Calculated properties

Within HSE06+D3, ordered GaTe0.25S0.75 (Pm, monoclinic) is found to have a distance from tellurium to the closest atom in its first coordination shell of 2.596 angstrom and a distance from Te to its farthest first-shell neighbor of 2.610 angstrom.